Computed values

At the r2SCAN+rVV10 level, C₁₅H₁₀BrHgI₂N₃O [P2₁/m] shows a Bader partial charge averaged over Hg sites of 0.52 e, a Bader partial charge averaged over C sites of 0.27 e, a Bader partial charge averaged over O sites of -1.21 e, a Bader partial charge averaged over N sites of -1.31 e, a Bader partial charge averaged over H sites of 0.13 e and a Bader partial charge averaged over I sites of -0.27 e. At the r²SCAN level, InZrNi₂ [Pmma] shows an unscreened Drude plasma frequency ħω_p of 3.68 eV, a lowest bare plasma energy over all polarisations of 2.48 eV, a lowest plasmon energy of 13.50 eV, a −ε_1/ε_2 at 633 nm of 0.19, a solar absorptivity of the opaque material of 39 % and a fraction of daylight transmitted by a 10-nm-thick film of 23 %.